Computed values

Task: estimate the r2SCAN+rVV10 result for orthorhombic lithium calcium antimonide (LiCaSb) (#62).
Answer: net magnetic moment 0.00 μB per formula unit

Task: estimate the HISS result for hexagonal tin iron germanide (SnFe3Ge2) (#191) (remark: other calculations of this phase find no net moment).
Answer: total spin moment 8.06 μB/formula unit